At the r2SCAN+rVV10 level, triclinic C₁₃H₁₆Br₂Zr (P1̄, no. 2) shows a rate of change of the band gap with pressure of -73.3 meV/GPa, a theoretical V(dE_g/dV) of 0.77 eV, a theoretical dE_g^dir/d ln V of 0.42 eV and a bulk modulus B of 10.5 GPa.

According to r²SCAN, a (022̄1)-oriented rhombohedral Ni₃InSn surface (R3̄m, no. 166) (treated as non-magnetic) has a vacuum work function of 4.49 eV.

At the r2SCAN with spin–orbit coupling level, tetragonal Hf₄FeP (P4/mcc, no. 124) shows a magnetic anisotropy energy density of -5.12 MJ/m³, a magnetocrystalline energy of -3.5 meV per magnetic atom and a spin-only magnetisation of 0.10 T.

At the r²SCAN level, Hf2Zr4C3Sb3 (C2/c) shows a g(EF) of 0.46 per eV per atom.

At the r2SCAN+U level, PbMgNiF6 (P-31c) shows a principal component of the electric field gradient at the lead site of -6.87 ×10²¹ V/m², an EFG asymmetry (Pb) of 0.00, a principal component of the electric field gradient at the magnesium site of 0.28 ×10²¹ V/m², an EFG asymmetry (Mg) of 0.00, an absolute value of the nuclear quadrupole coupling constant of magnesium of 1.35 MHz and a highest pure quadrupole resonance frequency of magnesium of 0.405 MHz.

According to r2SCAN with HSE06 band edges, a S-on-Si antisite defect (S_{Si}) in HP2-silicon disulfide (P2₁/c, no. 14) (Wyckoff 4e, x = 0.2, y = 0.13, z = 0.66) has a (2-/-) defect level above the top of the valence band of 2.69 eV and a (2-/-) defect level below the bottom of the conduction band of 1.17 eV.

At the r²SCAN level, interstitial Al in BaNiO2 (Cmcm) shows a net cell magnetic moment change ΔM for one added Al atom of 3 μ_B.

At the r²SCAN level, TaNbCo (Fmmm) shows an elastic stiffness C11 of 370 GPa, an elastic stiffness C12 of 165 GPa, an elastic stiffness C13 of 131 GPa, an elastic stiffness C22 of 299 GPa, an elastic stiffness C23 of 220 GPa and an elastic stiffness C33 of 311 GPa.